Simulation summary

## AuSn4InSb4 in No. 3, at 3 GPa
DFT-PBEsol results
maximum distance from Au to its first-shell neighbors: 2.900 Å
volumetric change: -4.442 %